Simulation summary

DFT (r2SCAN) predicts that Sn2GeSi (I-42d) (at 600 K) has a frequency at which the normalised accumulated lattice thermal conductivity reaches 50% of 35 cm⁻¹ and a frequency at which the normalised accumulated lattice thermal conductivity reaches 90% of 70 cm⁻¹.
DFT (r2SCAN) gives L21 Co2FeSi (600 K) a frequency at which the normalised accumulated lattice thermal conductivity reaches 50% of 157 cm⁻¹ and a frequency at which the normalised accumulated lattice thermal conductivity reaches 90% of 255 cm⁻¹.
DFT (r2SCAN) gives GdCuO2 (P63/mmc) (300 K) a frequency at which the normalised accumulated lattice thermal conductivity reaches 50% of 43 cm⁻¹ and a frequency at which the normalised accumulated lattice thermal conductivity reaches 90% of 111 cm⁻¹.
r2SCAN+rVV10 gives AuF2 (Cmce) (300 K) a frequency at which the normalised accumulated lattice thermal conductivity reaches 50% of 53 cm⁻¹ and a frequency at which the normalised accumulated lattice thermal conductivity reaches 90% of 359 cm⁻¹.
r2SCAN+U predicts that MgNiPdF6 (P42nm) (300 K) has a frequency at which the normalised accumulated lattice thermal conductivity reaches 50% of 70 cm⁻¹ and a frequency at which the normalised accumulated lattice thermal conductivity reaches 90% of 167 cm⁻¹.
DFT (r2SCAN) predicts that BaCaPb (Pnma) (300 K) has a frequency at which the normalised accumulated lattice thermal conductivity reaches 50% of 36 cm⁻¹ and a frequency at which the normalised accumulated lattice thermal conductivity reaches 90% of 56 cm⁻¹.
DFT (r2SCAN) gives Mg3HgO4 (Pmn21) (600 K) a frequency at which the normalised accumulated lattice thermal conductivity reaches 50% of 63 cm⁻¹ and a frequency at which the normalised accumulated lattice thermal conductivity reaches 90% of 269 cm⁻¹.
r2SCAN+rVV10 predicts that VSb3Se8 (R-3m) (300 K) has a frequency at which the normalised accumulated lattice thermal conductivity reaches 50% of 39 cm⁻¹ and a frequency at which the normalised accumulated lattice thermal conductivity reaches 90% of 88 cm⁻¹.